Computed values

Sc6Ag5Sn in Immm was studied in r2SCAN, where its volume equals 20.4 A^3/atom.